Calculated properties

We ran LDA on AlGeTe<sub>3</sub> [Cmc2<sub>1</sub>, No. 36] and found that its theoretical E<sub>g</sub> is 0.00 eV. When CsRb2Au3Bi2 [R-3m] is calculated with PET-OMAD-S+D3(BJ) (machine-learned potential), the lowest q = 0 optical phonon frequency ν<sub>opt</sub> (minus sign if imaginary) is 32.70 cm^-1.